Q: What does DFT (r2SCAN) give for the molybdenum iron silicide Mo2Fe3Si (P6_3/mmc, #194)?
A: The molybdenum 4d density of states at the Fermi energy per eV per molybdenum atom is 0.63, the iron 3d density of states at the Fermi energy per eV per iron atom is 0.50 and the silicon 3p density of states at the Fermi energy per eV per silicon atom is 0.10.

Q: What does r²SCAN+U give for Mg1 Ni1 O7 P2 (P-1, #2)?
A: The Néel temperature T_N is 3.2 K, the magnetic ordering temperature in the mean-field approximation is 12 K, the Curie–Weiss temperature is 3.3 K, the spin-wave bandwidth is 5.2 meV, the speed of the fastest magnons is 1.1 km/s and the lowest magnon velocity is 0.15 km/s.

Task: estimate the r²SCAN+rVV10 result for ZnInON (Pca21).
Answer: magnetization M 0.00 μ_B/atom

Q: What does PBEsol+D3 give for K2GeI6 (I4/m) (remark: doubtful: the cell is unstable against strain in DFT)?
A: The C11 is 23.72 GPa, the C12 is 21.68 GPa, the C13 is 15.36 GPa, the C33 is 31.96 GPa and the C44 is 8.05 GPa.

Q: What does DFT (r2SCAN) give for BaBiGaO4 (P21/m)?
A: The mass-specific isochoric heat capacity at 298 K is 0.298 J/(g K).

Q: What does DFT (r2SCAN) give for the tantalum silicide Ta5Si (Cmmm, #65)?
A: The DOS within ~0.2 eV of E_F is 0.620 states/eV per atom, the free-carrier plasma energy averaged over all directions is 3.757 eV and the orientationally averaged ρλ figure of merit is 15.61 10⁻¹⁶ Ω m².

Q: What does r²SCAN+rVV10 give for the Sr-Ir compound Sr3Ir (Cmcm, #63)?
A: The energy per unit area required to peel a layer from the bulk is 46.0 meV Å⁻², the exfoliation energy E_exf is 240 meV per atom, the Fermi-level DOS of the isolated layer is 0.50 per eV per atom, the work function of the layer is 2.97 eV and the layer thickness d (between outermost atomic centres) is 4.43 angstrom.

Q: What does OFR2 give for the Ti-Co-Ag-Cu compound TiCoAgCu (P4mm, #99) (at a pressure of 4 GPa)?
A: The average volume per atom is 13.2 Å3/atom.

Q: What does DFT (r2SCAN) give for Al3 N1 O3(10-10) surface (R-3m, #166)?
A: The surface energy γ is 2.14 J m⁻².

Q: What does hybrid DFT (HSE06) give for the (001) face of Pd-In-Ga compound Pd8InGa2 (Immm, #71) (d_slab = 6.1 Å) (remark: doubtful: it includes the strain energy of another functional's geometry)?
A: The surface energy γ is 1.40 J m⁻².

Q: What does an estimate of the branch point (r²SCAN) give for Cd3 Ge1 O5 (P2_1, #4)?
A: The E_BP − E_VBM is 2.27 eV.

Task: estimate the r²SCAN with HSE06 band edges result for Tm on Mg's site in Mg6TiO8 (Fm-3m) (remark: further charges may be stable).
Answer: 300 K emission peak width (FWHM) for capture of a VBM hole by the 0 charge state 0.58 eV